DFT results

According to r2SCAN+rVV10, for the best-conducting or the mean polarisation, Ho5TeS4 (space group R-3m) (remark: above a zero of ε1 at 2.79 eV that is too damped to count) has a first plasmon energy Ep (best-conducting or mean polarisation) of 18.27 eV.
At the r2SCAN, for the best-conducting or the mean polarisation level, RhTe2 (space group No. 164) (wavelength: 1064, thickness: 10) (remark: above a zero of ε1 at 5.53 eV that is too damped to count) shows a first plasmon energy Ep (best-conducting or mean polarisation) of 19.48 eV.
According to r2SCAN, for the best-conducting or the mean polarisation, Cs8Po (space group No. 87) (wavelength: 555, thickness: 200) has a first plasmon energy Ep (best-conducting or mean polarisation) of 1.93 eV.
According to r2SCAN, for the best-conducting or the mean polarisation, Ba3C6NF2 (space group R3m) has a first plasmon energy Ep (best-conducting or mean polarisation) of 1.94 eV.
According to r2SCAN+rVV10, for the best-conducting or the mean polarisation, AuCu3-type ThSn3 (space group No. 221) has a first plasmon energy Ep (best-conducting or mean polarisation) of 14.23 eV.
At the r2SCAN, for the best-conducting or the mean polarisation level, ScAl5N5 (space group P3m1) (remark: above a zero of ε1 at 2.03 eV that is too damped to count) shows a first plasmon energy Ep (best-conducting or mean polarisation) of 20.86 eV.
According to r2SCAN, for the best-conducting or the mean polarisation, Ba2TaNb4O9 (space group No. 123) (remark: above a zero of ε1 at 0.90 eV that is too damped to count) has a first plasmon energy Ep (best-conducting or mean polarisation) of 13.49 eV.
According to r2SCAN, for the best-conducting or the mean polarisation, SrCaNi2H6 (space group Fm-3m) has a first plasmon energy Ep (best-conducting or mean polarisation) of 1.89 eV.
At the r2SCAN, for the best-conducting or the mean polarisation level, Sc4RhIn (space group No. 216) (remark: above a zero of ε1 at 1.70 eV that is too damped to count) shows a first plasmon energy Ep (best-conducting or mean polarisation) of 12.72 eV.
At the r2SCAN, for the best-conducting or the mean polarisation level, B2 TbSb (remark: above a zero of ε1 at 1.61 eV that is too damped to count) shows a first plasmon energy Ep (best-conducting or mean polarisation) of 15.39 eV.
At the r2SCAN, for the best-conducting or the mean polarisation level, CuZnSe2 (space group No. 156) shows a first plasmon energy Ep (best-conducting or mean polarisation) of 1.83 eV.
According to r2SCAN, for the best-conducting or the mean polarisation, TlIn (space group No. 109) has a first plasmon energy Ep (best-conducting or mean polarisation) of 10.44 eV.